First-principles data

orthorhombic Cs2CrBr2Cl4 (space group No. 69) was studied in r2SCAN+U+rVV10, where its calculated energy band gap equals 0.00 eV.
A neutral vacant Mo site (Va_Mo) (site 1 of 2) in rhombohedral La3MoO6 (space group No. 148) (supercell of 40 atoms) was studied in CAM-B3LYP (remark: not the ground state), where its calculated widest gap in the density of states around E_F equals 4.976 eV, its calculated energy separation between the highest filled and lowest empty states equals 4.976 eV, its net spin magnetic moment per cell equals 6 Bohr magnetons and its largest atomic spin magnetic moment equals 1.834 Bohr magnetons.
monoclinic Na5AmO6 (space group No. 12) was studied in r2SCAN shifted to the HSE06 gap with spin–orbit coupling, where its index of refraction at 589 nm along a principal axis tilted 21° from a equals 1.90, its refractive index n_b at 589 nm equals 1.90 and its principal index of refraction at λ = 589 nm with vibration direction 41° from c equals 1.91.
cubic Ti8CN7 (space group No. 225) was studied in r²SCAN, where its Ti 3d PDOS at E_F (states/eV/Ti atom) equals 0.64, its C 2p PDOS at E_F (states/eV/C atom) equals 0.085 and its N 2p PDOS at E_F (states/eV/N atom) equals 0.10.
Within r²SCAN, tetragonal Ti2Pt9Cu (space group No. 123) is found to have a principal EFG component V_zz at the Ti site of -0.08 ×10²¹ V/m², an EFG asymmetry parameter η at the Ti site of 0.00, a size of the Ti NMR quadrupolar coupling C_Q of 0.493 MHz, a highest pure quadrupole resonance frequency of titanium of 0.106 MHz, a principal EFG component V_zz at the Cu site of 1.18 ×10²¹ V/m² and an EFG asymmetry parameter η at the Cu site of 0.00.
Within r²SCAN, the Pt7Cu/germanium(110) metal-semiconductor junction is found to have an interfacial energy per unit area (γ_int) of -1.39 J/m².
F vacancy in SrTaF7 (space group P21/m) (site 2e at 0.65 0.25 0.05, in the growth that favours it most) was studied in r2SCAN with HSE06 band edges (remark: further charges may be stable), where its formation energy with the Fermi level at midgap equals -1.26 eV.
Within r2SCAN+U, CuFeO(PO4) (space group Pnma) is found to have a mass density of 4.41 g cm⁻³ and an E_compound − E_competing phases of -14 meV/atom.
LiN3 (space group C2/m) was studied in r²SCAN, where its K/G equals 2.31, its longitudinal sound velocity v_L equals 5.73 km/s, its transverse sound velocity equals 3.00 km/s, its Debye-averaged speed of sound equals 3.36 km/s, its Θ_D equals 454 K and its κ_min equals 1.3 W/m-K.
Li3CrO4 (space group P212121) was studied in r2SCAN+U, where its Curie point equals 29 K, its mean-field transition temperature T_MF equals 41 K, its Weiss temperature θ_W equals 41 K, its magnon band width equals 40 meV, its spin wave stiffness D equals 70 meV Å² and its exchange stiffness constant A_ex equals 0.33 pJ/m.
Within r2SCAN+rVV10, triclinic C7H13NO2 (space group No. 2) is found to have a compression modulus of 14 GPa.
Within r²SCAN, orthorhombic Co3Pd2Ga8 (space group No. 65) is found to have a plasma frequency ω_p of 3.97 eV, a r.m.s. Fermi speed of 5.74 ×10⁵ m/s, a ρλ of 19.2 ×10⁻¹⁶ Ω m², a minimum plasma energy ħω_p of 2.97 eV, a max. plasma freq. of 5.39 eV and a ρλ product along the best axis of 11.0 ×10⁻¹⁶ Ω m².